First-principles data

Within r²SCAN, the Mössbauer signal from 189Os nuclei in strontium lanthanum osmium oxide Sr2LaOsO6 in P2_1/c is found to have an isomer shift δ at the Os site referred to the iridium-189 source of -0.09 mm/s.

The 189Os Mössbauer spectrum of NaOsO4 in I41/a was studied in r²SCAN, where its isomer shift δ at the Os site referred to the iridium-189 source equals -2.64 mm/s.